Computed values

DFT-r2SCAN predicts that TiP2 in P4/nmm has a conventional cell volume (Z = 2) of 85.68 Å³.
DFT-r2SCAN gives MgPtMoO6 in P312 a conventional cell volume of 100.2 Å³ and a number of formula units Z of 1.
PET-MAD-S 1.6 (machine-learned potential) predicts that CdPb4S5 in R-3m has a conventional cell volume (hexagonal axes, 30 atoms) of 759.7 Å³ and a volume per atom of 25.32 Å³.
r²SCAN+U gives FeAgSiO4 in I-4 a conventional cell volume (14 atoms) of 197.4 Å³.
DFT-r2SCAN predicts that Au2CoGe2 in P-3m1 has a conventional cell volume of 78.65 Å³ and a number of formula units Z of 1.
DFT-r2SCAN predicts that RhPtO2N in P2_1/c has a conventional cell volume (Z = 4) of 207.6 Å³ and a volume per atom of 10.38 Å³.
BEEF-vdW predicts that Sn4Te3S2Se3 in Cm (remark: doubtful: it relaxed to a cell whose proportions differ from the given one's by over 8%) has a conventional cell volume (24 atoms) of 738.1 Å³.
DFT-r2SCAN predicts that In4AlAs2Bi3 in Imm2 has a conventional cell volume (Z = 2) of 658.4 Å³.
DFT-r2SCAN predicts that K2S2O6 in P321 has a conventional cell volume of 520.8 Å³ and a number of formula units Z of 3.
PET-OMat-S (machine-learned potential) predicts that BaCu2TiS3Se in P1 has a conventional cell volume of 190.7 Å³ and a number of formula units Z of 1.
MACE-MPA-0 (machine-learned potential) gives SnMg2GeO6 in R3 a conventional cell volume (hexagonal axes) of 327.1 Å³ and a number of atoms in the cell of 30.
DFT-r2SCAN predicts that BaCuSn in P-6m2 has a conventional cell volume of 90.56 Å³ and a number of formula units Z of 1.